DFT (r2SCAN) run on FeIr2Zn in Fm-3m finished: cell volume V (Z = 4) = 215.2 Å³, volume per atom = 13.45 Å³
DFT-PBEsol run on HgAg2GeSe4 in Pmn21, No. 31 finished: conventional cell volume (16 atoms) = 413.1 Å³
DFT (r2SCAN) run on Ca3MgIn2 in P4/mmm finished: unit cell volume = 175.1 Å³, number of atoms in the cell = 6
r2SCAN+D4 run on MgBa3O4 in Pm-3m, No. 221 finished: conventional cell volume = 152.3 Å³, number of atoms in the cell = 8
PET-OMat-S (machine-learned potential) run on Mn3PtPd2 in P4/mmm (remark: not the ground state) finished: unit cell volume (6 atoms) = 90.81 Å³, volume per atom = 15.13 Å³
HSE06+D3 run on Ti2ZrS3Se3 in R3 finished: cell volume (hexagonal axes, 27 atoms) = 594.2 Å³
r2SCAN+U run on Fe8Y23SbO48 in P1, No. 1 finished: cell volume V (Z = 1) = 1070 Å³, volume per atom = 13.37 Å³
r2SCAN+U+rVV10 run on CuBiCsCl6 in C2, No. 5 finished: cell volume V (18 atoms) = 593.5 Å³
vdW-DF run on hcp zinc in P63/mmc, No. 194 finished: volume of the conventional unit cell = 30.79 Å³, number of atoms in the cell = 2
DFT-PBEsol run on ZnAgAsO4 in I-4, No. 82 finished: cell volume = 203.5 Å³, number of formula units Z = 2
r2SCAN+rVV10 run on SiSO4 in P1, No. 1 finished: cell volume V (Z = 9) = 672.8 Å³
r2SCAN+rVV10 run on half-Heusler RuVSb finished: cell volume = 215.0 Å³, number of atoms in the cell = 12